r2SCAN meta-GGA run on Y3Co2Ni (P4/mmm, No. 123) finished: magnetic moment per formula unit = 1.09 μB